Simulation summary

Within r2SCAN, HfZrFe10 (Pmmm) is found to have a magnetic moment of 22.73 μB/formula unit. BaAuInBi (Cmcm) was studied in r2SCAN+rVV10, where its magnetic moment per formula unit equals 0.00 μB. NaCaSnTaN₄ (R3m) was studied in r2SCAN+rVV10, where its total spin moment equals 0.00 μB per formula unit. Mn₃Co₃Sn₂ (P4mm) was studied in SCAN (remark: not the ground state), where its net moment per formula unit equals 13.08 μB. Within r2SCAN+rVV10, KMoN₆ (R3̄m) (remark: the magnetic order is undecided) is found to have a magnetic moment of 0.57 μB/formula unit. Within HSE06, Ga₂GeSe (P4̄m2) is found to have a total spin moment per formula unit of 0.00 μB. Sr₂LaRuO₆ (P1̄) was studied in r2SCAN (remark: another spin order may be lower), where its net magnetic moment equals 3.0 μB/formula unit. plutonium trichloride (PuCl₃) (P6₃/m) was studied in LDA+U, where its total spin moment equals 5.0 μB per formula unit. Hf₃₁RuO₆₄ (P1) was studied in r2SCAN (remark: the magnetic order is undecided), where its magnetic moment per formula unit equals 2.00 μB. Within r2SCAN, NbFe₄ (I4/mmm) (remark: another spin order may be lower) is found to have a magnetic moment of 8.89 μB per formula unit. GdNiIn₂ (Cmcm) was studied in r2SCAN, where its magnetic moment equals 7.37 μB/formula unit. Within r2SCAN, Li₇Nb₁₂O₂₄ (P1̄) (remark: the magnetic order is undecided) is found to have a magnetic moment of 2.30 μB/formula unit.